{"compound": "Sc2O3", "space_group": "Pna2_1, orthorhombic", "method": "r2SCAN + spin-orbit coupling", "valence spin splitting [meV]": 0.00, "conduction spin splitting [meV]": 0.00}
{"compound": "NbS3", "space_group": "P-1, triclinic", "method": "r2SCAN+rVV10", "computed layer band gap [eV]": 0.64, "computed layer least direct gap [eV]": 0.95}
{"compound": "GeRuSe", "space_group": "Pmn21", "method": "r2SCAN", "electron Frohlich coupling": 0.384, "electron polaron binding [meV]": 12, "electron polaron mass [m_e]": 0.85, "hole Frohlich coupling": 0.511, "hole polaron binding [meV]": 15, "hole polaron mass [m_e]": 1.6}
{"compound": "magnesium germanide (111) (Fm-3m) grown on barium fluoride (111) (Fm-3m), coincidence cell 3", "method": "r2SCAN+rVV10 with HSE06 band edges", "valence offset (film less substrate) [eV]": 7.00, "conduction offset (film less substrate) [eV]": -1.41}
{"compound": "Ir2VAl", "space_group": "P4/mmm", "method": "r2SCAN + spin-orbit coupling", "orbital moments (spins along [1 −1 0], Ir) [μB]": 0.008, "orbital moments (spins along [1 −1 0], V) [μB]": 0.016, "orbital moments (spins along c, Ir) [μB]": -0.002, "orbital moments (spins along c, V) [μB]": 0.028}
{"compound": "MgMo2O2(PO4)2", "space_group": "P-1, triclinic", "method": "r2SCAN+U", "nearest neighbours (P–O) [Å]": 1.52, "nearest neighbours (Mo–O) [Å]": 1.85, "nearest neighbours (Mg–O) [Å]": 2.05}
{"compound": "Mn5Pd6Zn", "space_group": "Immm, orthorhombic", "method": "r2SCAN", "states at the Fermi level [per eV per atom]": 0.13}
{"compound": "Mg2Zn2S3Se", "space_group": "P3m1, trigonal", "system": "+1% axial strain in the [11-20] direction", "method": "r2SCAN", "lowest optical phonon at the zone centre (negative if imaginary) [cm⁻¹]": 43.47, "mean electronic relative permittivity": 4.736, "long-wavelength refractive index (mean over directions)": 2.176}
{"compound": "Ca2Rh2O7", "space_group": "Fd-3m, cubic", "method": "r2SCAN", "mean spins with what they induce (Rh) [μB]": 2}
{"compound": "ordered Mg0.25Zn0.75O", "space_group": "I-42m, tetragonal", "method": "r2SCAN", "formation energy [eV/atom]": -1.93}
{"compound": "La7Pt3(10-11)", "space_group": "P6_3mc, hexagonal", "system": "outermost layer La (out of 3 La), subsurface La3Pt2 and, on the other side, outermost layer Pt, subsurface 2 La (out of 3 La) and 2 La", "method": "r2SCAN", "mean surface energy [J/m²]": 0.91, "mean tensile surface stress averaged over directions [N/m]": 0.7}
{"compound": "NbCoAs", "space_group": "Pnma, orthorhombic", "method": "r2SCAN", "volume [Å³/atom]": 13.9}
{"compound": "ZrSnO4", "space_group": "I-4m2", "method": "r2SCAN", "strongest infrared line [cm-1]": 522, "strongest infrared line's intensity [km/mol]": 3572, "total infrared intensity [km/mol]": 6171, "highest polar longitudinal frequency [cm-1]": 770}
{"compound": "FrK2F3", "space_group": "P-3m1", "system": "+1.2% uniaxial strain along [0001]", "method": "r2SCAN", "lattice constant a [Å]": 3.954, "lattice constant c [Å]": 9.806, "density [g/cm³]": 4.479, "mean distance to the nearest neighbour [Å]": 2.763, "shortest distance from F to its first shell of neighbours [Å]": 2.713, "longest distance from F to its first shell of neighbours [Å]": 3.015}
{"compound": "Y2PtSe4", "space_group": "P2_1/m, monoclinic", "method": "r2SCAN+rVV10", "density [g/cm³]": 6.74, "energy above competing phases [meV/atom]": 98, "cohesive energy [eV/atom]": 5.24}
{"compound": "KPtGe2", "space_group": "Cmcm", "method": "r2SCAN", "volume [Å³/atom]": 22.2}
{"compound": "CrMnPt14", "space_group": "P4/mmm", "method": "r2SCAN", "formation energy [eV/atom]": -0.22}
{"compound": "Zr6CO2N3", "space_group": "C2/m, monoclinic", "method": "r2SCAN", "interband ε2 (3 eV)": 3.5, "interband ε2 (5 eV)": 2.7}
{"compound": "C2H10Ce2F10N2", "space_group": "C2/c, monoclinic", "method": "HSE06", "computed band gap [eV]": 4.24}
{"compound": "PdAgAu", "space_group": "I4mm, tetragonal", "method": "r2SCAN", "electrons per atom (filled shells, Pd 4d)": 9.5, "band centre from the Fermi level (filled shells, Pd 4d) [eV]": -2.08, "electrons per atom (filled shells, Ag 4d)": 9.9, "band centre from the Fermi level (filled shells, Ag 4d) [eV]": -4.41, "electrons per atom (filled shells, Au 5d)": 9.8, "band centre from the Fermi level (filled shells, Au 5d) [eV]": -4.18}
{"compound": "Sc2Cu5Al5", "space_group": "Pmmm, orthorhombic", "method": "r2SCAN", "volume [Å³/atom]": 15.2}
{"compound": "Rb2Bi2(SeO3)3F2", "space_group": "Cm, monoclinic", "method": "HSE06", "computed band gap [eV]": 4.53}
{"compound": "MnRh5Ir2", "space_group": "I4/mmm, tetragonal", "method": "r2SCAN", "colour CIELAB (L*)": 90, "colour CIELAB (a*)": -1, "colour CIELAB (b*)": 3, "colour CIELAB (C*)": 3}
{"compound": "Ag2SnTe2S", "space_group": "Cmc21", "system": "S vacancy", "method": "r2SCAN+rVV10 with HSE06 band edges", "remark": "further charges may be stable", "unpaired electrons (charge -1)": 1, "unpaired electrons (charge -2)": 0.00}
{"compound": "CoMn2O6", "space_group": "C2/m, monoclinic", "system": "600 K", "method": "r2SCAN+U+rVV10", "lattice thermal conductivity (a) [W/(m K)]": 31, "lattice thermal conductivity (b) [W/(m K)]": 72, "lattice thermal conductivity (c) [W/(m K)]": 24}
{"compound": "Fm-3m Ag(100) on P21/c Ba3P14(010), fit 3", "method": "r2SCAN+rVV10", "shortest distance across [Å]": 2.47, "interface dipole [eV]": 0.189}
{"compound": "Y2Te3", "space_group": "Fddd, orthorhombic", "method": "diffusion Monte Carlo on cohesion (with LDA's fixed nodes, against r2SCAN)", "correction by diffusion Monte Carlo to the cohesive energy [eV per atom]": 0.21}
{"compound": "KAtBr4", "space_group": "I4/mcm, tetragonal", "method": "r2SCAN+rVV10", "hole mass (in the ab plane) [m_e]": 14, "hole mass (along c) [m_e]": 8.0}
{"compound": "ZnAu2Al", "space_group": "P4/mmm", "system": "on the lattice of MgAu2Al", "method": "PBEsol", "resistivity times mean free path, ρλ (in the basal plane) [10⁻¹⁶ Ω m²]": 9.965, "resistivity times mean free path, ρλ (along c) [10⁻¹⁶ Ω m²]": 9.228}
{"compound": "SrMg3Ge2", "space_group": "C2/m", "method": "r2SCAN", "formation energy [eV/atom]": -0.44}
{"compound": "FeCoSb4", "space_group": "P2/m, monoclinic", "method": "r2SCAN", "plasma frequency [eV]": 2.33, "rms Fermi velocity [×10⁵ m/s]": 4.64, "resistivity times mean free path [×10⁻¹⁶ Ω m²]": 46.3, "lowest plasma frequency [eV]": 1.21, "highest plasma frequency [eV]": 3.56, "resistivity times mean free path along best axis [×10⁻¹⁶ Ω m²]": 21.1}
{"compound": "CsRbAuAs", "space_group": "P2_1/m, monoclinic", "method": "r2SCAN+rVV10 shifted to the HSE06 gap", "refractive index at long wavelengths": 2.61, "electronic permittivity": 6.82, "refractive index at 589 nm": 3.20, "birefringence at long wavelengths": 0.457, "birefringence at 589 nm": 0.994, "onset of direct absorption at 1 per μm [eV]": 1.61}